Simulation summary

formula  space group  case  theory  remark  result
cubic Ta6NiRh  Pm-3, cubic  -  r2SCAN meta-GGA  -  states at the Fermi level 0.60 per eV per atom
rhombohedral Mg4Pd3Pt  R-3m, rhombohedral  -  r2SCAN meta-GGA  -  interband ε2 (0.5 eV) 122; interband ε2 (0.75 eV) 28; interband ε2 (1 eV) 14; interband ε2 (1.25 eV) 9.9; interband ε2 (1.5 eV) 10; interband ε2 (2 eV) 9.4
orthorhombic MoMnB3  Cmcm, orthorhombic  -  r2SCAN meta-GGA  -  unscreened plasma energy of free electrons 4.89 eV; least unscreened plasma energy over polarisations 3.54 eV; plasmonic quality −ε1/ε2 at 633 nm 0.16; sunlight absorbed by an opaque piece 37 %; daylight through a 10 nm film 19 %; width of hyperbolic range 0.00 eV
monoclinic AgIn(SeO4)2  C2/m, monoclinic  -  r2SCAN meta-GGA  -  volume 14.6 Å³ per atom
amorphous Zn0.58Sn0.42Ox  -  -  r2SCAN+rVV10  a learned potential made the glass; this method failed its lab check; its conductivities tend to be low  Allen-Feldman thermal conductivity (100 K) 0.459 W/(m K); Allen-Feldman thermal conductivity (150 K) 0.604 W/(m K); Allen-Feldman thermal conductivity (200 K) 0.703 W/(m K); Allen-Feldman thermal conductivity (250 K) 0.770 W/(m K); Allen-Feldman thermal conductivity (400 K) 0.874 W/(m K); Allen-Feldman thermal conductivity (500 K) 0.904 W/(m K)
trigonal Hf2CN4  P-3m1, trigonal  +2% isotropic strain within the (0001) plane  DFT-LDA  -  volume 12.1 Å³ per atom
Y4Ga5Si2  P2/m  -  r2SCAN meta-GGA  -  states at the Fermi level per eV per atom of its element (Y 4d) 0.69; states at the Fermi level per eV per atom of its element (Ga 4s) 0.053; states at the Fermi level per eV per atom of its element (Ga 4p) 0.32; states at the Fermi level per eV per atom of its element (Si 3p) 0.17
monoclinic Zr2Ti3Ge4  P2_1/c, monoclinic  (100)-oriented surface  r2SCAN meta-GGA  -  adsorption energy of F by r2SCAN -2.373 eV
chalcopyrite zinc tin nitride  -  -  r2SCAN meta-GGA  -  highest mode slope 5.0 cm-1/GPa; highest mode Gruneisen parameter 1.13; least Gruneisen parameter of modes from 50 cm-1 -0.1; bulk modulus 152 GPa
tetragonal Rb2PtC2  P4_122, tetragonal  temperature: 300  Boltzmann equation in r2SCAN  -  mean lattice thermal conductivity at 300 K by the Boltzmann equation in r2SCAN 4.37 W/(m K); lattice thermal conductivity in its worst direction at 300 K by the Boltzmann equation in r2SCAN 0.74 W/(m K); ratio of the best direction's lattice thermal conductivity to the worst's at 300 K by the Boltzmann equation in r2SCAN 8.35; mean width of the phonons, as a share of their frequency, in r2SCAN at 300 K 2.8 %
trigonal Sr3Al2TiO9  P-3m1, trigonal  -  r2SCAN meta-GGA  -  magnetisation 0.14 T; spin polarisation at Fermi level -83 %
2H-CuScO2  P63/mmc  at 600 K  r2SCAN meta-GGA  -  lattice thermal conductivity (a) 8.9 W/(m K); lattice thermal conductivity (b) 8.9 W/(m K); lattice thermal conductivity (c) 14 W/(m K)
tetragonal Ba2Pt3AuSb4  P-4m2, tetragonal  -  r2SCAN+rVV10  -  states at Fermi level with spin-orbit coupling 0.48 per eV per atom
h-boron nitride  P6_3/mmc, hexagonal  silicon interstitial  DD-RSH-CAM  -  transition level above valence band (-1/-2) 5.52 eV; transition level below conduction band (-1/-2) 1.22 eV
monoclinic RhPdSb4  P2_1/c, monoclinic  -  HSE06 hybrid DFT  -  calculated band gap 0.00 eV
interfacial F interstitial, ScSi(010) on Si(001)  -  0.42 × 10¹⁴ atoms per square centimeter  r2SCAN meta-GGA  an idealized interface; this method failed its lab check  segregation energy (from the interior of Si) -2.18 eV; segregation energy (from the interior of ScSi) 0.08 eV
PtCoO2 (0001) [R-3m] contact on Ba2TiO4 (001) [P2_1/c]  -  -  r2SCAN+rVV10 with HSE06 band edges  this method failed a lab check: a barrier's change between two metals on one substrate  electron barrier 3.52 eV; hole barrier 2.25 eV
triclinic ZnHPO4·H2O  P-1, triclinic  -  r2SCAN+rVV10 shifted to the HSE06 gap  -  onset of direct absorption at 1 per μm 7.42 eV; calculated onset above band gap 1.07 eV; onset of direct absorption at 10 per μm 8.36 eV; direct absorption at 589 nm 0.00 per μm; efficiency of an ideal solar cell 0.5 μm thick by direct absorption 0.0 %
tetragonal silicon disulfide  I-42d, tetragonal  aluminum atom occupying a silicon lattice site  r2SCAN, against HSE06's band edges  -  defect's acceptor level, above the valence-band top 0.93 eV; defect's deepest level, from the nearer band edge 0.93 eV
cryolite-type sodium aluminum hexahydride  -  -  r2SCAN meta-GGA  -  elastic constant (C11) 62.8 GPa; elastic constant (C12) 19.1 GPa; elastic constant (C13) 19.0 GPa; elastic constant (C22) 63.2 GPa; elastic constant (C23) 18.5 GPa; elastic constant (C33) 59.5 GPa
Sr2Pt3GaSi4  P-4m2  neutral Si vacancy (site 3 of 3), 30-atom cell  TM  -  density of states within about 0.4 eV of the Fermi level 0.424 states/eV per atom
cubic Ba2LaSbO6  Pn-3, cubic  -  HSE06 hybrid DFT  -  calculated least direct gap 5.81 eV; calculated band gap with spin-orbit coupling 5.81 eV; calculated least direct gap with spin-orbit coupling 5.81 eV
orthorhombic DyNiIn2  Cmcm, orthorhombic  -  r2SCAN meta-GGA  -  resistivity at 300 K (a) 17 μΩ cm; resistivity at 300 K (b) 30 μΩ cm; resistivity at 300 K (c) 30 μΩ cm
orthorhombic Cd3Zn2TeSe4  Imm2, orthorhombic  (010)-oriented surface, CdTe-terminated, with CdSe beneath, from the bulk band edges  HSE06 hybrid DFT  -  surface electron affinity 4.20 eV
Ba8Ti3Nb4O24  P3m1  -  r2SCAN meta-GGA  -  volume 14.1 Å³ per atom
monoclinic Fr2Ga2As2O  C2/m, monoclinic  -  r2SCAN+rVV10  -  energy above hull 0.0 meV/atom; density 6.62 g/cm³; formation energy with spin-orbit coupling -0.970 eV/atom
orthorhombic LaBiF6  Amm2, orthorhombic  -  r2SCAN meta-GGA  -  largest electrons' part of the Pockels coefficient 0.35 pm/V
MgHgTe2  Pmn21  -  r2SCAN and r2SCAN+rVV10  -  largest Pockels coefficient 13.0 pm/V; largest n3r 302 pm/V; largest n3r over the permittivity along the field 23.0 pm/V
monoclinic Ca5Si4  C2/m, monoclinic  -  r2SCAN meta-GGA  -  permittivity at 633 nm (ε1) 13; permittivity at 633 nm (ε2) 12
monoclinic NaNdFeWO6  P2_1, monoclinic  -  r2SCAN+U  -  elastic constant (C11) 205 GPa; elastic constant (C12) 101 GPa; elastic constant (C13) 97.1 GPa; elastic constant (C22) 183 GPa; elastic constant (C23) 97.7 GPa; elastic constant (C33) 231 GPa
tetragonal BaIn4  I4/mmm, tetragonal  -  r2SCAN meta-GGA  -  wavelength (dip in reflectance) 720 nm; reflectance (dip in reflectance) 58 %
WZ indium phosphide  -  (10-10) plane strained biaxially by -4.5%, remaining dimensions unchanged  PET-OMAD-S (machine-learned potential)  -  energy relative to the unstrained cell 53.53 meV/atom; mean in-plane stress, positive in tension -8.274 GPa